DFT results

| Formula | Space group | Functional | Remark | Result |
|---|---|---|---|---|
| ZrZn2Ga | P63/mmc | PET-MAD-S 1.6 (machine-learned potential) | - | conventional cell volume (Z = 2) 134.5 Å³; volume per atom 16.81 Å³ |
| tetragonal HfZrGeSiO8 | I-4 | GGA-PBE | - | unit cell volume 247.6 Å³; number of atoms in the cell 24 |
| chalcopyrite lithium gallium selenide | - | r²SCAN | - | cell volume V 373.3 Å³; number of atoms in the cell 16 |
| cubic rhodium ditelluride (RhTe2) | Pa-3 | PET-OMat-S (machine-learned potential) | - | cell volume 277.6 Å³; number of atoms in the cell 12 |
| C54 titanium disilicide | - | PET-OMat-S (machine-learned potential) | - | unit cell volume (24 atoms) 339.4 Å³ |
| barite-type potassium tetrafluoroborate | - | HSE | - | unit cell volume (Z = 4) 343.4 Å³ |
| YbIr3B | Pm-3m | r²SCAN | - | unit-cell volume (Z = 1) 73.00 Å³ |
| MgCd2Cl6 | P-31m | vdW-DF-C09 | - | unit cell volume 210.3 Å³; number of atoms in the cell 9 |
| Sc5C | R-3m | GGA-PBEsol | - | volume of the conventional unit cell (hexagonal axes) 372.0 Å³; number of formula units Z 3 |
| orthorhombic MoGa2Si | Cmcm | r²SCAN | - | cell volume 776.2 Å³; number of formula units Z 12 |
| YAl | Cmcm | MACE-MPA-0 (machine-learned potential) | - | unit cell volume 194.8 Å³; number of atoms in the cell 8 |
| hexagonal Hf6GaBi2 | P-62m | HSE12s | - | unit cell volume 198.8 Å³; number of formula units Z 1 |
| rhombohedral Rh3TlPbSe2 | R-3m | r²SCAN+rVV10 | - | volume of the conventional unit cell (hexagonal axes) 408.7 Å³; number of formula units Z 3 |
| tetragonal HfTiGa2 | P4/mmm | r²SCAN | - | volume of the conventional unit cell 67.18 Å³; number of formula units Z 1; volume per atom 16.79 Å³ |
| hexagonal BaCu2Al | P6_3/mmc | r²SCAN | - | unit cell volume 183.8 Å³; number of formula units Z 2; volume per atom 22.98 Å³ |
| GaBSb2 | Aem2 | rev-vdW-DF2 | - | unit cell volume 348.4 Å³; number of formula units Z 4 |
| In2AlPAs2 | I-4m2 | HSE | - | volume of the unit cell 306.3 Å³; number of formula units Z 2; volume per atom 25.52 Å³ |
| tetragonal HfTiN2F2 | P-4m2 | TPSS | - | conventional cell volume 64.25 Å³; number of formula units Z 1 |
| trigonal Ba11Sb3Te5F21 | P3m1 | HSE06+D3 | - | cell volume V (Z = 1) 882.4 Å³ |
| tetragonal Co3NiSi8 | I4/mmm | GFN1-xTB (tight binding) | - | conventional cell volume (24 atoms) 333.1 Å³ |
| hexagonal Li2AgAs | P6_3mc | r²SCAN | - | volume of the conventional unit cell 133.0 Å³; number of atoms in the cell 8 |
| orthorhombic HfCoH2 | Cmcm | r²SCAN | - | conventional cell volume 148.2 Å³; number of formula units Z 4 |
| Ti2CoNi3Al10 | Amm2 | EAM (force field) | doubtful: it relaxed to a cell whose proportions differ from the given one's by over 8% | cell volume 496.5 Å³; number of atoms in the cell 32 |
| A15 triniobium aluminide | - | r²SCAN+SOC | - | unit cell volume 139.3 Å³; number of atoms in the cell 8 |
| monoclinic CaZn2Sn2 | P2_1/m | r²SCAN | - | unit cell volume 232.3 Å³; number of atoms in the cell 10 |
| tetragonal nickel germanide (NiGe) | P4/nmm | GGA-PBEsol | - | unit cell volume (Z = 2) 51.11 Å³ |
| Ge2Al2S5 | P-3m1 | r²SCAN+rVV10 | - | cell volume V (Z = 1) 169.1 Å³ |
| orthorhombic MgSb2 | Pna2_1 | optPBE-vdW | - | unit-cell volume (Z = 4) 445.8 Å³ |
| BiCuOS | P4/nmm | HSE | - | volume of the conventional unit cell 128.1 Å³; number of formula units Z 2 |
| Ir3Au | R-3m | r²SCAN | - | unit cell volume (hexagonal axes) 180.5 Å³; number of formula units Z 3 |
| TiW3Al2C2 | P3m1 | GGA-PBEsol | - | cell volume V 104.9 Å³; number of atoms in the cell 8; volume per atom 13.11 Å³ |
| orthorhombic Mn2CuAl3 | Cmmm | r²SCAN | - | cell volume 162.0 Å³; number of atoms in the cell 12 |